{"formula": "Cd7MgO8", "sg": "P3m1, #156", "case": "magnesium vacancy defect, in the growth limit that most favours this defect", "xc": "r²SCAN with HSE06 band edges", "remark": "further charges may be stable", "formation energy with Fermi level in mid gap [eV]": 4.54}
{"formula": "β-HgS", "sg": "F-43m, #216", "xc": "r²SCAN+rVV10", "colour CIELAB (L*)": 59, "colour CIELAB (a*)": 1, "colour CIELAB (b*)": -5, "colour CIELAB (C*)": 5}
{"formula": "beta-YSF", "xc": "r²SCAN shifted to the HSE06 gap", "refractive index at 589 nm (across c)": 2.13, "refractive index at 589 nm (along c)": 2.22}
{"formula": "Ir3UB2", "sg": "P6/mmm, #191", "xc": "DFT-r2SCAN", "sizes of spin moments (with spin-orbit coupling, U) [μB]": 1.92}
{"formula": "Sn3Al7", "sg": "C2/m, #12", "xc": "DFT-PBEsol", "formation energy [eV/atom]": 0.13}
{"formula": "NiBaSb2", "sg": "Cmcm, #63", "xc": "r²SCAN+rVV10", "bulk modulus [GPa]": 63}
{"formula": "C16H16N2O10Zn", "sg": "P1, #1", "xc": "r²SCAN+rVV10", "elastic constant (C44) [GPa]": 6.8, "elastic constant (C55) [GPa]": 11.3, "elastic constant (C66) [GPa]": 15.8, "elastic constant (C14) [GPa]": 1.2, "elastic constant (C15) [GPa]": 4.1, "elastic constant (C16) [GPa]": -12.3}
{"formula": "Cu2LaMg", "sg": "Fm-3m, #225", "case": "under biaxial strain of +3.6% in the (111) plane, other dimensions fixed", "xc": "DFT-r2SCAN", "lowest optical phonon at the zone centre (negative if imaginary) [cm⁻¹]": 39.76}
{"formula": "Nb2Ta2Ti3", "sg": "C2/m, #12", "xc": "DFT-r2SCAN", "quadrupole coupling size (Nb) [MHz]": 12.2, "highest NQR line (Nb) [MHz]": 1.97}
{"formula": "ScMn2O6", "sg": "P4_2/mnm, #136", "case": "temperature: 300", "xc": "Boltzmann equation in PET-OMat, on a structure that the potential relaxed and DFT didn't", "remark": "without scattering by electrons or spins", "lattice thermal conductivity along b at 300 K by the Boltzmann equation in a learned potential [W/(m K)]": 9.34, "lattice thermal conductivity along c at 300 K by the Boltzmann equation in a learned potential [W/(m K)]": 11.08}
{"formula": "β-Ga2O3/β-AlGa0.75In0.25O3 heterostructure, (−201) orientation, at the in-plane lattice constant of β-AlGaO3", "xc": "a dielectric-dependent hybrid + spin-orbit coupling", "electron barrier from the first layer into the second [eV]": 0.581, "calculated first layer's gap [eV]": 5.244, "calculated second layer's gap [eV]": 5.849}
{"formula": "cryolite-type ScNa3Cl6", "xc": "DFT-r2SCAN", "electron density of states mass [m_e]": 11, "effective density of conduction states at 300 K [per cm³]": 9.7e+20, "distance to the next conduction band [eV]": 0.00, "hole mass [m_e]": 8.2, "hole density of states mass [m_e]": 8.2, "effective density of valence states at 300 K [per cm³]": 5.8e+20}
{"formula": "HgCeRbSe3", "sg": "Cmcm, #63", "xc": "r²SCAN+rVV10", "energy above hull [meV/atom]": 0.0, "cohesive energy [eV/atom]": 3.78, "density [g/cm³]": 5.95, "formation energy with spin-orbit coupling [eV/atom]": -1.446}
{"formula": "MgWO4", "sg": "C2/c", "case": "sheet, 2 layers", "xc": "HSE06+D3", "mean distance to the nearest neighbour [Å]": 1.846, "height between the outermost atoms [Å]": 10.69, "mean spacing of the layers [Å]": 6.306}
{"formula": "CuYO3", "sg": "Pnma, #62", "case": "at 300 kelvin", "xc": "DFT-r2SCAN", "frequency below which heat is carried in 100 nm grains (50%) [cm-1]": 104, "frequency below which heat is carried in 100 nm grains (90%) [cm-1]": 273}
{"formula": "ZnGaInO4", "sg": "P2/m, #10", "case": "substitutional tungsten on the indium site complexed with a gallium vacancy defect, chemically ordered alloy", "xc": "DFT-HSE06", "remark": "W_In–v_Ga(0) can rearrange into a lower defect; W_In–v_Ga can rearrange into a lower defect; the host may rearrange around v_Ga(0); v_Ga can rearrange into a lower defect", "binding energy (positive if they attract) (between neutral defects) [eV]": 5.78}